Compound; Space group; Case; lab value; Functional; Remark; Result
PdNb2Ta8; No. 12; -; -; DFT (r2SCAN); -; second-order elastic constant C46 2.3 GPa
Co2V2O11Se2; No. 11; -; -; r2SCAN+U; -; "E_hull 0.0 meV per atom; density ρ 4.14 g cm⁻³"
Ti2PtPdGa2; P-6m2; at 8 GPa; -; DFT-PBEsol; -; min. optical phonon freq. at Γ (imag. as negative) 73.54 1/cm
perovskite barium zirconium trisulfide; -; -; -; MS2; -; formation energy from the elements -2.02 eV/atom
PaFr2I6; No. 225; -; -; r2SCAN+rVV10; -; "E_hull 0.0 meV per atom; density ρ 5.63 g cm⁻³; formation enthalpy with spin-orbit coupling -1.487 eV/atom"
C16H14O6Zn; No. 4; -; -; r2SCAN+rVV10; -; "m_e*[010] 5.3 m_e; conduction-band effective mass along a 5.8 m_e"
rock-salt RbCl; Fm-3m; -; formation enthalpy -435.5 kJ/mol (298 K); optB88-vdW; -; formation energy from the elements -2.21 eV/atom
orthorhombic CsS(011)/hexagonal InGaO3(0001) heterointerface; -; -; -; r2SCAN+rVV10 with HSE06 band edges; -; "VBM of the film relative to the substrate 3.34 eV; CBM of the film relative to the substrate 2.74 eV"
CrLa2O2Se2; No. 2; -; -; DFT (r2SCAN); -; specific heat at constant volume at 298 K 0.302 kJ/(kg K)
Bi2FeTiO6; P1; -; -; r2SCAN+U and HSE06; signs depend on the cell's orientation; "d31 4.7 pC/N; d32 7.4 pC/N; d33 20.9 pC/N; d34 -14.4 pC/N; d35 5.1 pC/N; d36 -1.7 pC/N"
Pt2Ca2Si3; No. 63; -; -; DFT (r2SCAN); -; "R(450 nm) 43 %; R(550 nm) 43 %; R(633 nm) 43 %; R(650 nm) 43 %"
Mg3Nb6O11; P-3m1; -; -; DFT (r2SCAN); -; gravimetric heat capacity (T = 300 K) 0.476 kJ/(kg K)
FeIr2Ni; I-4m2; (100) surface, 7.3 Å film; -; DFT-PBEsol; -; "average DOS within approximately ±0.2 eV of the Fermi level 1.235 states/eV per atom; spin polarization around the Fermi energy -12.74 %; maximum site-projected spin moment 2.950 μ_B"
Sr2SnS3; Immm; holes; -; r2SCAN + SOC; -; "maximum S²σ/τ at room temperature 42 ×10¹⁰ W/(m K² s); maximum S²σ/τ at 600 K 73 ×10¹⁰ W/(m K² s); maximum S²σ/τ at 900 K 86 ×10¹⁰ W/(m K² s)"
Al3Fe4; No. 139; +1.5% strain applied along the [001] axis; -; DFT (LDA); -; "average DOS within approximately ±0.2 eV of the Fermi level 0.736 states/eV per atom; spin polarization around the Fermi energy -15.78 %; maximum site-projected spin moment 2.063 μ_B"
Na2FeO4 (sodium ferrate(VI)); No. 63; -; -; r2SCAN+U; -; V/N 13.4 Å^3/atom
BaRb2O2; No. 164; -; -; r2SCAN+rVV10 shifted to the HSE06 gap; -; "calculated E_onset − E_g 0.43 eV; direct absorption edge (α = 10 μm⁻¹) 3.28 eV; direct absorption coefficient at 589 nm 0.00 per μm; photovoltaic efficiency limit of a 0.5 μm film from direct optical transitions 5.2 %"
Co2Zr; No. 194; -; -; r2SCAN + SOC; -; net spin magnetization 0.64 T
Sr4NiTaO8; Cmmm; -; -; r2SCAN+U; -; site-projected magnetic moment of Ni 1.12 μ_B
SnSrS2; No. 6; -; -; PET-OMat-S (machine-learned potential); -; bulk modulus B_0 38 GPa
SrAu2Al2; I4/mmm; (100) surface, 6.5 Å film; -; hybrid DFT (HSE06); -; calculated VBM–CBM gap 0.00 eV
SnNiLu; No. 62; -; -; DFT (r2SCAN); -; "magnitude of the Ni quadrupole coupling constant 7.65 MHz; highest-frequency Ni NQR line 4.29 MHz; main component V_zz of the EFG tensor at Sn 10.8 ×10²¹ V/m²; asymmetry parameter of the electric field gradient at Sn 0.06"
BaGa2O4 (barium gallate); No. 9; temp. 300 K; -; DFT (r2SCAN); -; "single-grain lattice thermal conductivity κ_l (a axis, 100 nm grain) 1.9 W/m-K; lattice thermal conductivity along the b axis within a single 100 nm grain 1.3 W/m-K; grain-interior phonon thermal conductivity parallel to c at 100 nm grain size 2.1 W/m-K"
MoZnTeO6; No. 18; -; -; r2SCAN+rVV10; -; "m*_h,∥c 2.8 m_e; hole effective mass along b 4.0 m_e; effective hole mass parallel to a 10 m_e"
IrSrGe3; No. 107; using the SrNiGe3 cell parameters; -; hybrid DFT (HSE06); -; average DOS within approximately ±0.2 eV of the Fermi level 0.271 states/eV per atom
Zr3Ba4O10; No. 139; conduction-band electrons; -; r2SCAN + SOC; -; "maximum S²σ/τ at room temperature 6.3 ×10¹⁰ W/(m K² s); maximum S²σ/τ at 600 K 19 ×10¹⁰ W/(m K² s); maximum S²σ/τ at 900 K 37 ×10¹⁰ W/(m K² s)"
NiSi2/6H-SiC(0001) metal-semiconductor junction; -; -; NiSi2 on SiC (6H): Schottky barrier for electrons 0.4 eV (300 K, n-type, I-V); r2SCAN with HSE06 band edges; this method failed its lab check; "Φ_Bn 0.84 eV; Φ_Bp 2.06 eV"
Ag3K3As2; No. 166; potassium antisite on the silver site (K(Ag)), in the growth limit that most favours this defect; -; r2SCAN+rVV10 with HSE06 band edges; -; "charge-state +1 formation energy (E_F at the VB maximum) 1.33 eV; charge-state 0 formation energy (E_F at the VB maximum) 1.58 eV"
Ni3Ir2; R-3m; -; -; DFT (r2SCAN); -; formation energy from the elements 0.04 eV/atom
AcIBrF; No. 160; -; -; r2SCAN+rVV10; -; "hole effective mass in the ab plane 1.3 m_e; m*_h,∥c 16 m_e"
CdGa4As4Se; R3m; Ga vacancy, site 3a at 0 0 0.2, in the growth that favours it most; -; r2SCAN with HSE06 band edges; further charges may be stable; "charge-state +1 formation energy (E_F at the VB maximum) 2.55 eV; charge-state 0 formation energy (E_F at the VB maximum) 3.21 eV; charge-state -1 formation energy (E_F at the VB maximum) 3.39 eV; charge-state -2 formation energy (E_F at the VB maximum) 3.71 eV; charge-state -3 formation energy (E_F at the VB maximum) 4.46 eV"
GaSr3N3; No. 176; self-trapped hole polaron; -; DFT (r2SCAN); -; E_trap 0.01 eV